r2SCAN+rVV10 run on monoclinic Ge3Se4 in C2/m finished: unit cell volume = 317.0 Å³, number of formula units Z = 2
HSE06 hybrid DFT run on V2MoCr in Immm finished: unit cell volume (Z = 2) = 104.1 Å³, volume per atom = 13.01 Å³
GGA-PBE run on monoclinic Co2GeSi in P2_1 finished: unit cell volume = 93.64 Å³, number of formula units Z = 2, volume per atom = 11.71 Å³
BEEF-vdW run on rhombohedral KAl2TaO6 in R-3 finished: unit cell volume (hexagonal axes) = 375.7 Å³, number of formula units Z = 3
r2SCAN meta-GGA run on Al3B2As5 in Imm2 finished: unit cell volume = 379.0 Å³, number of formula units Z = 2, volume per atom = 18.95 Å³
DFT-LDA run on tetragonal oxygen (O) in P4_12_12 finished: unit cell volume = 123.2 Å³, number of atoms in the cell = 8, volume per atom = 15.40 Å³
r2SCAN+U run on hexagonal Zn2FeScO5 in P6_3/mmc finished: unit cell volume = 212.6 Å³, number of atoms in the cell = 18, volume per atom = 11.81 Å³
GGA-PBEsol run on VFeCoPt in Pmmm (remark: doubtful) finished: unit cell volume = 48.44 Å³, number of formula units Z = 1
GGA-PBEsol run on rhombohedral MgSiSe3 in R-3 finished: unit cell volume (hexagonal axes, 30 atoms) = 630.1 Å³, volume per atom = 21.00 Å³
GGA-PBE run on CrO(OH) in Pnma finished: unit cell volume = 132.2 Å³, number of atoms in the cell = 16, volume per atom = 8.260 Å³
SCAN run on tetragonal tetraberyllium boride (Be4B) in P4/nmm finished: unit cell volume (10 atoms) = 78.30 Å³
SOGGA run on hexagonal Zr3IrRhNiAl3 in P-6 finished: unit cell volume = 147.4 Å³, number of atoms in the cell = 9, volume per atom = 16.38 Å³
GGA-PBE run on Pb4Ti2Sb2O13 in Imm2 finished: unit cell volume (42 atoms) = 588.2 Å³
AM05 run on tetragonal TaCo2Al in P4/mmm finished: unit cell volume (4 atoms) = 49.90 Å³, volume per atom = 12.48 Å³
GGA-PBEsol run on Al2PSb in P3m1 finished: unit cell volume = 98.34 Å³, number of atoms in the cell = 4, volume per atom = 24.59 Å³
PET-OMAD-S (machine-learned potential) run on rhombohedral C4Si in R-3m finished: unit cell volume (hexagonal axes) = 225.5 Å³, number of formula units Z = 6